Computed values

- Rh2Si in Pnma, no. 62: r²SCAN unit cell volume 157.6 Å³, number of formula units Z 4, volume per atom 13.13 Å³
- Be5S4Se in I-4m2, no. 119: PET-OMAD-S (machine-learned potential) unit cell volume 293.8 Å³, number of formula units Z 2
- SnSi4C in P3m1: r²SCAN unit cell volume 112.7 Å³, number of atoms in the cell 6
- antifluorite Mg2Si: r2SCANh unit cell volume 252.5 Å³, number of formula units Z 4, volume per atom 21.04 Å³
- OsPtSi in Pnma, no. 62: r²SCAN unit cell volume (Z = 4) 181.2 Å³
- K11In(PO4)4 in P1, no. 1: r2SCAN+rVV10 unit cell volume 521.0 Å³, number of atoms in the cell 32
- Ru5ZnSi4 in R-3m, no. 166: r²SCAN unit cell volume (hexagonal axes) 374.4 Å³, number of atoms in the cell 30
- PdAu3Zn4 in P4/mmm, no. 123: HSE06 unit cell volume (Z = 1) 123.8 Å³